Computed values

Task: estimate the rMS-RPBEl result for a neutral thallium-site vacancy (VTl) (site 2 of 2) in rhombohedral Tl2LaRbI6 (No. 146) (30-atom host supercell, chemical potentials taken from the elemental phases) (remark: doubtful: it includes the strain energy of another functional's geometry).
Answer: E_form 1.93 eV

Task: estimate the DFT-r2SCAN result for a (10-11)-oriented hexagonal Ru7W surface (No. 187) (terminated by 2 Ru over 2 Ru and WRu and, on the other side, terminated by 2 Ru over WRu).
Answer: avg. surface energy γs 3.31 J/m2 and average isotropic surface stress (positive = tensile) 3.9 N/m